First-principles data

compound	space group	method	remark	net magnetic moment [μB/formula unit]
GeOsS	Pmn21, #31	r²SCAN+rVV10	-	0.00
NiTi intermetallic	I4/mmm, #139	r2SCAN	-	0.38
Cu(NH3)2(C2N3)2	P21/c	r²SCAN+rVV10	the magnetic order is undecided	1.00
Ca2FePt3 intermetallic	P63/mmc, #194	r2SCAN	-	3.4
Mn4GaSi3	R3	r2SCAN	another spin order may be lower	9.16
MnCo3Pt2Ni2 intermetallic	P-4m2, #115	r2SCAN	another spin order may be lower	11.55
samarium nickel antimonide SmNi2Sb2	P4/nmm, #129	HSE06	not the ground state	6.31
sodium hafnium oxide Na2HfO3	C2/m, #12	HSE06	-	0.00